DFT-HSE06 predicts that a random substitutional alloy of ScNb0.65Ta0.35O4 in P2/c has a gaps to the conduction edge at other points (zone-boundary point k = (0.5, 0, 0)) of 5.61 eV.